First-principles data

| formula | space group | case | functional | remark | E_surf [J/m2] |
|---|---|---|---|---|---|
| intermetallic FeCoGa | I4mm | (1 0 0) slab, 5.7 Å thick film | MACE-MPA-0 (machine-learned potential) | - | 1.87 |
| Nb8Ti8LuSb7O48 | P1 | (1 -1 0) slab | DFT (r2SCAN) | - | 0.83 |
| CsSbCl3 | Pm-3m | (100) surface | r2SCAN+rVV10 | - | 0.11 |
| indium telluride InTe2 | Cmcm | (0 0 1) slab | DFT (r2SCAN) | - | 0.19 |
| Ba4Cu | Cmce | (010) surface | r2SCAN+rVV10 | - | 0.36 |
| yttrium indium oxide Y3InO | Pm-3m | (1 1 0) slab | DFT (r2SCAN) | - | 1.19 |
| Y3Si | Pnma | (010) surface, ending in Y over YSi | DFT (r2SCAN) | - | 1.17 |
| FeBa3SbO7 | I4mm | (1 1 0) slab | r2SCAN+U | - | 1.00 |
| PdGe2Si21O48 | C2 | (2 0 -1) slab | DFT (r2SCAN) | perhaps lowered by a distortion | 1.63 |
| GaNb2C MAX phase | P6_3/mmc | (0001) slab | DFT (PBEsol) | - | 2.42 |
| BaAlGe | P-6m2 | (11-22) surface | DFT (r2SCAN) | - | 0.68 |
| ordered Hf0.5Zr0.5O2 | I4_1/amd | (1 1 0) slab, 3.6 Å thick film | DFT (LDA) | doubtful: it includes the strain energy of another functional's geometry | 1.32 |
| gamma-Ca2SiO4 | - | (1 2 1) slab | DFT (r2SCAN) | - | 1.19 |
| Mo2NiB2 | P4/mbm | (221) surface, no spin | DFT (r2SCAN) | - | 3.31 |
| GeSiSe3 | C2/m | (20-1) surface | r2SCAN+D4 | - | 0.27 |
| ordered CdSe0.25S0.75 | Pmn2_1 | (1 0 0) slab | r2SCAN+rVV10 | - | 0.52 |
| NiAs-type VP | - | (20-21) slab | DFT (r2SCAN) | - | 1.90 |
| titanium vanadium nitride TiVN | P4/nmm | (1 0 0) slab, 4.5 Å thick film | rVV10 | doubtful: it includes the strain energy of another functional's geometry | 2.91 |
| titanium selenide Ti9Se2 | Pbam | (1 0 0) slab, top layer half a layer of Ti, then half a layer of Ti, half a layer of Ti, half a layer of Ti and Se | DFT (r2SCAN) | - | 1.71 |
| intermetallic Li4Sn | R-3m | (10-11) slab | DFT (r2SCAN) | - | 0.48 |
| LuY15Mo16O48 | Cm | (100) surface | r2SCAN+U | - | 1.68 |
| intermetallic MgYPdAu | F-43m | (1 1 0) slab, 11.9 Å thick film | hybrid DFT (HSE06) | doubtful: it includes the strain energy of another functional's geometry | 1.00 |
| intermetallic FeRh2Co | I-4m2 | (1 0 0) slab, 5.5 Å thick film | DFT (PBEsol) | - | 2.78 |
| Ti2GaC MAX phase | P63/mmc | (11-20) surface, 4.6 Å film | DFT (PBEsol) | - | 2.61 |